{"formula": "In2GaAl2BAs6", "sg": "P1", "case": "P1 order with 60% unlike pairs", "xc": "PBEsol+D3(BJ)", "remark": "doubtful: it includes the strain energy of another functional's geometry", "energy relative to the Cm ordering with 30% unlike pairs [meV atom⁻¹]": -1.029}